Simulation summary

Q: What does r2SCAN give for TbScS3 (Pnma)?
A: The b-axis hole effective mass is 0.29 m_0, the c-axis hole effective mass is 1.4 m_0 and the hole effective mass along the a axis is 2.0 m_0.

Q: What does r2SCAN give for Th2Au (I4/mcm)?
A: The ⟨q_Bader⟩(Th) is 0.74 e and the ⟨q_Bader⟩(Au) is -1.49 e.

Task: estimate the r2SCAN result for hexagonal KBaSb (P63/mmc).
Answer: mean atomic volume 39 Å³/atom

Q: What does r2SCAN+rVV10 give for the C2/m gallium oxide (100)/P42/mnm zinc fluoride (101) interface?
A: The interface separation energy is 0.90 J m-2, the shortest nearest-neighbour distance across the interface is 1.93 Å and the interface dipole potential is -0.19 eV.

Q: What does r2SCAN give for orthorhombic Bi2MgO5 (Cmcm)?
A: The L* value is 43, the a* value is -2, the yellowness (b*) is -6 and the metric chroma C*_ab is 6.

Task: estimate the HSE06 result for substitutional Tl on the Al site (TlAl) (5-fold site) in orthorhombic CaZn2Al2 (Cmme) (1 in 12).
Answer: substitution energy E_sub 0.3 eV

Q: What does HSE06 give for rhombohedral MgPb5Se6 (R32)?
A: The calculated minimum direct band gap is 1.749 eV and the median optical transition energy is 3.916 eV.

Q: What does HSE06 give for a neutral Tl interstitial (Tl_i) in tetragonal Tl3CoCl5 (I4/mcm) (36-atom cell)?
A: The calculated width of the largest electronic gap close to E_F is 0.684 eV, the calculated HOMO-LUMO energy gap ΔE_HL is 0.380 eV, the cell spin magnetic moment is 11 μ_B and the largest on-site spin moment is 2.634 μ_B.

Q: What does r2SCAN give for cubic MgTiIrGa (F-43m)?
A: The K/μ is 2.55, the longitudinal wave velocity is 5.14 km s⁻¹, the shear wave velocity is 2.61 km s⁻¹, the average sound speed v_avg is 2.92 km s⁻¹, the Debye temperature θ_D is 354 K and the κ_L,min is 0.95 W/mK.

Q: What does r2SCAN with HSE06 band edges give for an O interstitial (O_i) in tetragonal SrSnO3 (I4/mcm) (in the growth that favours it most) (remark: further charges may be stable)?
A: The E_form at the VBM (q = +1) is 1.89 eV, the E_form at the VBM (q = 0) is 2.62 eV, the E_form at the VBM (q = -1) is 5.85 eV and the E_form at the VBM (q = -2) is 8.57 eV.

Q: What does r2SCAN+rVV10 give for Ca2CuZn2Sb3 (P63/mmc)?
A: The volume-specific absorption cross-section σ_abs/V of a small sphere in H₂O (400–700 nm) is 6.4 μm²/μm³ and the volume-specific absorption cross-section σ_abs/V of a small sphere in H₂O (700–1350 nm) is 0.33 μm²/μm³.

Task: estimate the r2SCAN+U result for monoclinic Bi2CoMnO6 (C2/c).
Answer: Curie-Weiss temperature θ_CW 192 K

Q: What does r2SCAN give for the (100) surface of Sc2Mn2Ga2C (C2/m) (8.7 Å film) (remark: doubtful: the reference from which the result counts may be unsound)?
A: The surface formation energy is 1.4 J m-2.

Q: What does r2SCAN with spin–orbit coupling give for CB electrons in monoclinic ZrSnF6 (P2/c)?
A: The 600 K Seebeck coefficient when doped to 1e+18 carriers per cubic centimeter is -684 uV/K, the 600 K Seebeck coefficient when doped to 1e+19 carriers per cubic centimeter is -486 uV/K, the 600 K Seebeck coefficient when doped to 1e+20 carriers per cubic centimeter is -290 uV/K and the 600 K Seebeck coefficient when doped to 1e+21 carriers per cubic centimeter is -110 uV/K.

Q: What does rigid-ion Morse (force field) give for monoclinic ordered Ti0.5Zr0.5O2 (C2/m) (-1.5% uniaxial strain along [001])?
A: The mean atomic volume is 13 Å³/atom.

Q: What does HSE06 with r2SCAN's spin-orbit shift give for a cadmium chloride/PtSSe heterobilayer?
A: The calculated E_g(bottom layer) is 2.11 eV and the calculated E_g(top layer) is 5.39 eV.

Task: estimate the HSE06 with spin–orbit coupling result for electrons in MgTa2O6 (Pbcn).
Answer: 900 K Seebeck coefficient when doped to 1e+18 carriers per cubic centimeter -809 uV/K, 900 K Seebeck coefficient when doped to 1e+19 carriers per cubic centimeter -611 uV/K, 900 K Seebeck coefficient when doped to 1e+20 carriers per cubic centimeter -413 uV/K and 900 K Seebeck coefficient when doped to 1e+21 carriers per cubic centimeter -216 uV/K

Q: What does r2SCAN give for LaInO3 (Imma)?
A: The compression modulus is 152 GPa.

Task: estimate the PBEsol result for tetragonal BaPbSe3 (I4/mcm).
Answer: mean atomic volume 32 Å³/atom

Task: estimate the r2SCAN+SOC result for orthorhombic Hf4C3N (Cmmm).
Answer: mean atomic volume 12 Å³/atom

Task: estimate the r2SCAN with HSE06 band edges result for substitutional Mg on the Ga site (MgGa) in monoclinic BaGa2Si2O8 (C2/c) (site 8f at 0.13 0.43 0.89) (remark: further charges may be stable).
Answer: zero-phonon line energy E_ZPL for capture of an electron by the defect with charge 0 3.95 eV, relaxation energy for electron capture in charge state 0 1.51 eV, average phonon energy for electron capture in charge state 0 70 meV, classical activation energy for non-radiative electron capture by a centre of charge 0 0.99 eV, emission maximum assuming radiative electron capture by a center of charge 0 2.44 eV and luminescence band width at 300 K for capture of an electron by the defect with charge 0 0.82 eV

Task: estimate the r2SCAN result for trigonal Mg6PdAu2 (P-3m1).
Answer: electronic DOS at the Fermi energy 0.30 per eV per atom

Q: What does r2SCAN give for tetragonal TiTaFe2 (P4/mmm)?
A: The shortest Ti–Fe distance is 2.61 Å and the shortest Ta–Fe distance is 2.62 Å.

Q: What does LAK give for tetragonal La3Si2 (P4/mbm)?
A: The net spin moment is 0.1 μ_B/atom.